Crystal; Symmetry; Theory; Band gap by PBE0 [eV]; measured
Sr2Al2SiO7; P-421m; PBE0; 6.74; optical gap = 5.72 eV (tetragonal, powder, host absorption edge, undoped, diffuse reflectance)